First-principles data

crystal, symmetry, functional, result
calcium indium nitride Ca2InN, Cmcm, "phonons alone in r2SCAN, at 300 K", "electron mean free path λ at room temperature (r2SCAN, with any SOC correction) 3.8 nm; r2SCAN electron-phonon resistivity at room temperature, SOC-corrected where applicable 103.06 uOhm cm"
zirconium gallium nitride Zr2GaN, P63/mmc, "phonons alone in r2SCAN, at 300 K", "electron mean free path λ at room temperature (r2SCAN, with any SOC correction) 6.5 nm; phonon-limited electrical resistivity at room temperature 29.41 uOhm cm"
MAX-phase Ti2GeC, -, "phonons alone in r2SCAN, at 300 K", "electron mean free path λ at room temperature (r2SCAN, with any SOC correction) 7.5 nm; r2SCAN electron-phonon resistivity at room temperature, SOC-corrected where applicable 18.41 uOhm cm"